L12 Co3Ti (space group Pm-3m) by PBEsol+DMFT => electronic heat capacity coefficient γ 22.500 mJ/(mol K²)
NaCuPu2O8 (space group P-1) by r2SCAN => energy above hull 110 meV/atom, cohesive energy 4.95 eV/atom, states at Fermi level 0.04 per eV per atom, unenhanced Sommerfeld coefficient 1.3 mJ/(mol K²), density 7.64 g/cm³, formation energy with spin-orbit coupling -2.186 eV/atom
amorphous La50Ni44P6 by r2SCAN (remark: a learned potential made the glass) => vibrational entropy at 300 K 5.53 k_B per atom, zero-point energy 19.6 meV/atom
Al2RhRu (space group Fm-3m) by LDA => lowest optical phonon at the zone centre (negative if imaginary) 219.6 cm⁻¹, mean linear thermal expansion coefficient at 300 K 7.496 10⁻⁶/K, mean Grüneisen parameter at 300 K 1.814, heat capacity at constant pressure at 300 K 89.64 J/(mol K), entropy at 298.15 K 95.08 J/(mol K)
Co4S8Zn (space group F-43m) by r2SCAN => energy above hull 81 meV/atom, cohesive energy 3.87 eV/atom, states at Fermi level 0.89 per eV per atom, unenhanced Sommerfeld coefficient 27.4 mJ/(mol K²), density 4.35 g/cm³
CuSb2U (space group P21/m) by r2SCAN => energy above hull 3 meV/atom, cohesive energy 4.08 eV/atom, states at Fermi level 0.42 per eV per atom, unenhanced Sommerfeld coefficient 3.92 mJ/(mol K²), density 9.68 g/cm³, formation energy with spin-orbit coupling -0.450 eV/atom
BaIn2NiPt (space group P4/nmm) by r2SCAN => energy above hull 99 meV/atom, cohesive energy 3.96 eV/atom, states at Fermi level 0.58 per eV per atom, unenhanced Sommerfeld coefficient 6.85 mJ/(mol K²), density 8.79 g/cm³, formation energy with spin-orbit coupling -0.511 eV/atom
P2Sb (space group C2/m) by r²SCAN+rVV10 => energy above hull 115 meV/atom, cohesive energy 3.18 eV/atom, states at Fermi level 0.34 per eV per atom, unenhanced Sommerfeld coefficient 2.43 mJ/(mol K²), density 4.31 g/cm³, formation energy with spin-orbit coupling 0.116 eV/atom
C2HfSi (space group P63mc) by PET-OMAD-S (machine-learned potential) => lowest optical phonon at the zone centre (negative if imaginary) 46.01 cm⁻¹, mean linear thermal expansion coefficient at 300 K 4.179 10⁻⁶/K, thermal expansion coefficient across the c axis at 300 K 8.532 10⁻⁶/K, thermal expansion coefficient along the c axis at 300 K -4.527 10⁻⁶/K, mean Grüneisen parameter at 300 K 0.943, heat capacity at constant pressure at 300 K 69.92 J/(mol K)
CoCuGaMn (space group F-43m) by r2SCAN => energy above hull 34 meV/atom, cohesive energy 3.84 eV/atom, states at Fermi level 0.39 per eV per atom, unenhanced Sommerfeld coefficient 3.68 mJ/(mol K²), density 8.17 g/cm³
GaNbO8Zr2 (space group I-42m) by r²SCAN, harmonic, at constant volume => harmonic heat capacity at 298 K by r2SCAN 222 J/(mol K)
SrCaBiF2 (space group I4mm) by r2SCAN => energy above hull 13 meV/atom, cohesive energy 4.52 eV/atom, states at Fermi level 0.13 per eV per atom, unenhanced Sommerfeld coefficient 1.55 mJ/(mol K²), density 5.66 g/cm³, formation energy with spin-orbit coupling -2.944 eV/atom
Co2LaP2 (space group P4/nmm), (100) surface plane, film thickness 6.0 Å by PBEsol+DMFT => electronic heat capacity coefficient γ 19.630 mJ/(mol K²)
Cr2GaV (space group Ama2) by r2SCAN => energy above hull 59 meV/atom, cohesive energy 3.71 eV/atom, states at Fermi level 0.52 per eV per atom, unenhanced Sommerfeld coefficient 4.88 mJ/(mol K²), density 6.64 g/cm³
Mo2NiP4V (space group P-3m1) by r2SCAN => energy above hull 4 meV/atom, cohesive energy 4.98 eV/atom, states at Fermi level 0.34 per eV per atom, unenhanced Sommerfeld coefficient 6.40 mJ/(mol K²), density 6.42 g/cm³
amorphous C58Si42 at 2.608 g/cm³ by r²SCAN+rVV10 (remark: a learned potential made the glass) => vibrational entropy at 300 K 1.23 k_B per atom, zero-point energy 106 meV/atom